At the r²SCAN level, Ba₂MgPd₄Sb₃ [P4̄m2] shows a ρλ along the worst axis of 53.9 ×10⁻¹⁶ Ω m².
According to r2SCAN+U, Ag₂HfV₂O₈ [P3̄] (ISPIN = 1) has a ρ of 5.15 g/cm³.
At the SCAN+rVV10 level, HfZrN2O [I4mm] (remark: doubtful) shows a me* of 0.35 mₑ.
At the r²SCAN level, RbCrOsO₆ [P312] shows a Curie–Weiss temperature of -309 K.
At the optB88-vdW level, D022 VAl3 [I4/mmm] shows an average DOS within approximately ±0.2 eV of the Fermi level of 0.232 states/eV per atom and a Fermi-surface average of vF of 1.961 10⁵ m/s.
At the GGA-PBEsol level, La3ZnN [P4/mmm] shows a V/N of 23.4 Å³/atom.
According to r²SCAN, RbOsTeO6 [P312] has an energy above hull (E_hull) of 16 meV atom⁻¹, a cohesion energy of 4.42 eV per atom, a ρ of 5.51 g/cm³ and an E_form (SOC) of -1.286 eV per atom.
According to r2SCAN+D3(BJ), 1T-TiSe₂ (shear strain of +3% between the [11̄00] and [0001] directions) has an average DOS within approximately ±0.2 eV of the Fermi level of 0.232 states/eV per atom, a Fermi-surface average of vF of 3.273 10⁵ m/s, a strain energy per atom of 0.854 meV atom⁻¹ and a shearing stress of 0.396 GPa.
According to r2SCAN with spin–orbit coupling, conduction electrons in wurtzite BeTe has a maximum PF/τ at room temperature of 44 ×10¹⁰ W/(m K² s), a maximum PF/τ at 600 K of 120 ×10¹⁰ W/(m K² s) and a maximum PF/τ at 900 K of 190 ×10¹⁰ W/(m K² s).
According to r²SCAN, K3LiMg2Mn2Zn7P8Te [Cm] has a spin-spiral stabilization energy relative to the most stable collinear configuration of 7.1 meV per magnetic atom, a twist rate of the spin spiral of 334 ° per nm, a spin-spiral period length 2π/q of 11 Å and a deviation from collinearity of the nearest mutually rotated spins in the spin spiral of 68 °.
According to r2SCAN+rVV10, AuSbCl6 [P-1] has an average Bader volume of Au of 24.9 Å^3, an average Bader volume of Sb of 12.9 Å^3 and an average Bader volume of Cl of 29.2 Å^3.
According to HSE, Al on Si's site next to interstitial F in α-quartz SiO2 [P3221] (remark: Al_Si–F_i can rearrange into a lower defect) has a total magnetization for charge state q = +1 of 1 Bohr magnetons, a total magnetization for charge state q = -1 of 1 Bohr magnetons and a total magnetization for charge state q = -2 of 0 Bohr magnetons.
According to r2SCAN+rVV10, TlMnNpTe₃ [P2₁/m] has an energy above hull (E_hull) of 18 meV atom⁻¹, a cohesion energy of 3.89 eV per atom, a ρ of 7.05 g/cm³ and an E_form (SOC) of -0.789 eV per atom.
According to r²SCAN, Sr₃Pt₃Ga₈ [C2/m] has an average Sr Bader charge of 1.33 e, an average Pt Bader charge of -1.40 e and an average Ga Bader charge of 0.03 e.
At the r2SCAN+rVV10 level, C₁₀H₁₃ClN₃O₃P [P1̄] shows a number of 2p electrons per carbon atom in filled states of 2.8, a VBM-referenced center of mass of the occupied C 2p partial DOS of -4.94 eV, a number of 1s electrons per hydrogen atom in filled states of 0.7, a VBM-referenced center of mass of the occupied H 1s partial DOS of -5.29 eV, a number of 3p electrons per phosphorus atom in filled states of 1.3 and a VBM-referenced center of mass of the occupied P 3p partial DOS of -6.40 eV.
According to r²SCAN, the (010) Al₂Se₃ surface [Cc] (remark: edges about 0.6 eV deeper on a face of like energy) has a VBM depth below vacuum (semi-local functional) of 5.92 eV and a surface EA (semi-local DFT) of 3.41 eV.
At the r2SCAN shifted to the HSE06 gap level, KFe₂S₂ [I4/mmm] shows a long-wavelength limit of the optical refractive index n∞ of 2.80, an ε_inf of 7.85, an index of refraction at 589 nm of 2.15, a birefringence in the long-wavelength limit of 0.922, a birefringence at 589 nm of 1.613 and a threshold energy for direct absorption of 1 per micrometer of 1.51 eV.
At the r²SCAN level, CuAl2-type FeSn₂ shows a DOS at EF with SOC of 0.18 per eV per atom.
At the r²SCAN level, Sc₅Ni₄Pt [P4/mmm] shows a bare Drude plasma energy of 6.24 eV, a smallest principal Drude plasma energy ħω_p of 5.80 eV, a lowest plasmon energy ħω_pl of 13.00 eV, a plasmonic quality factor −ε1/ε2 at 633 nm of 0.28, a solar absorptance of an opaque sample of 39 % and a fraction of daylight transmitted by a 10-nm-thick film of 50 %.
According to r²SCAN, Y₂Pd₂In [P4/mbm] has a resistivity at room temperature with current parallel to a of 44 μΩ-cm and a c-axis resistivity at room temperature of 31 μΩ-cm.
At the r²SCAN level, AgGa₂AsSe₂ [I4̄m2] shows a calculated bandgap energy of 0.35 eV.
According to r2SCANh, Lu₂GeO₅ [Pnnm] has a calculated direct band gap of 5.00 eV, a ρ of 6.50 g/cm³ and a decomposition energy (negative if stable) of 74 meV atom⁻¹.
According to r2SCAN+rVV10, RbAgZrSe₂S [P2₁/m] has a number of 4p electrons per rubidium atom in filled states of 6.0, a VBM-referenced center of mass of the occupied Rb 4p partial DOS of -11.17 eV, a number of 4d electrons per silver atom in filled states of 9.8, a VBM-referenced center of mass of the occupied Ag 4d partial DOS of -4.31 eV, a number of 4d electrons per zirconium atom in filled states of 2.6 and a number of 4p electrons per selenium atom in filled states of 4.8.
At the r²SCAN level, BiSc₃(BO₃)₄ [R32] (remark: has imaginary modes) shows a softest phonon mode frequency (negative if unstable) of -63 cm⁻¹, a largest phonon frequency in the Brillouin zone of 1402 cm⁻¹ and a highest zone-centre LO frequency of 1402 cm⁻¹.
According to r2SCAN+rVV10, KLi₂Ba₃Ag₂Po₂Te₆ [Cmm2] has a lowest plasma energy ħω_p over all polarisations of 0.04 eV, a principal plasma energy ratio ħω_p,mid/ħω_p,max of 0.98, a solar-weighted absorptance of a planar surface of 51 %, a visible light transmittance of a film 10 nm thick of 86 %, a plasmonic quality factor −ε1/ε2 at 633 nm of 0.00 and an optical reflectance for 633 nm light of 44 %.
According to r2SCAN+rVV10, C₁₆H₃₀Si₂ [P1̄] has a C–H nearest-neighbor distance of 1.09 Å, a dNN(C–C) of 1.31 Å and a Si–C nearest-neighbor distance of 1.87 Å.
According to r²SCAN, PbF2 [Fm-3m] has a single-crystal elastic constant C11 of 113 GPa, a single-crystal elastic constant C12 of 59.2 GPa and a single-crystal elastic constant C44 of 23.2 GPa. Experiment gives it a C11 of 93.4 GPa (CaF2 type, single crystal, 298 K), a C12 of 47.2 GPa (cubic, single crystal, 300 K) and a C44 of 24.54 GPa (fluorite, single crystal).
According to r²SCAN, antiperovskite Ca₃SnO (at T = 600 K) has a lattice thermal conductivity κL of 3.3 W m-1 K-1, a κ_lat without phonon-isotope scattering of 3.4 W m-1 K-1, a lattice thermal conductivity κL for 100 nm grains of 2.8 W m-1 K-1, a thermal diffusivity α (lattice only) of 1.8 mm²/s, a volumetric heat capacity at constant volume of 1.81 MJ/(m³ K) and an anharmonic linewidth/frequency (heat-capacity-weighted, %) of 3.6.
At the r²SCAN level, the (010) Zr₂CuZn₃ surface [Pmm2] (ZrCuZn-terminated, with ZrZn₂ beneath and, on the other side, ZrZn₂-terminated, with ZrCuZn beneath) shows a mean specific surface energy of 1.82 J/m^2 and an azimuthally averaged mean surface stress (tensile > 0) of 1.9 N/m.
According to r²SCAN, Fe3Cr12S20 [P-1] has a d(log moment)/d(log volume) of 0.45 and a bulk modulus of 78.5 GPa.
At the r2SCAN+rVV10 level, YPt₂P₂ [I4/mmm] (ISPIN = 1) shows an enthalpy of formation of -0.91 eV per atom.
At the SevenNet-0 (machine-learned potential) level, Os3As2 [P-3m1] shows a lowest optical-branch frequency at the BZ center (negative for an imaginary mode) of -46.25 cm⁻¹.